DFT results

We ran r2SCAN on hexagonal TiAuZn (P6̄m2, No. 187) and found that its unit cell volume is 48.36 Å³, its number of atoms in the cell is 3 and its volume per atom is 16.12 Å³.

We ran revPBE on half-Heusler HfPdSn (F-43m) and found that its unit cell volume is 262.9 Å³, its number of atoms in the cell is 12 and its volume per atom is 21.91 Å³.

We ran r2SCAN on tetragonal Cr₈Al (I4/mmm, No. 139) and found that its unit cell volume is 207.6 Å³ and its number of formula units Z is 2.

When tetragonal HfZr₂Au (P4/mmm, No. 123) is calculated with PET-OMat-S (machine-learned potential), the volume of the conventional unit cell is 85.41 Å³, the number of formula units Z is 1 and the volume per atom is 21.35 Å³.